Computed values

With r2SCAN, we obtain for Mn7MgH6 (Fm-3m) a total magnetic moment of 0.00 μB per formula unit.
With HSE06, we obtain for MgCN2 (R-3m) a total magnetic moment of 0.00 μB per formula unit.
With HSE06, we obtain for Ba2PVO6 (P4/mmm) (remark: another spin order may be lower) a total magnetic moment of 1.99 μB per formula unit.
Calculations on MnRb2Cl4 (I4/mmm) with LDA (remark: not the ground state) yield a total magnetic moment of 5.00 μB per formula unit.
Calculations on Zn5CoFe4 (P4/mmm) with PBEsol+SOC (remark: another spin order may be lower) yield a total magnetic moment of 10.04 μB per formula unit.
Calculations on BiTh2 (I4/mmm) with r2SCAN+rVV10 yield a total magnetic moment of 0.00 μB per formula unit.
With r2SCAN, we obtain for KGaO2 (Pbca) a total magnetic moment of 0.00 μB per formula unit.
With r2SCANh, we obtain for VCa5O6 (C2/m) (remark: not the ground state) a total magnetic moment of 3.0 μB per formula unit.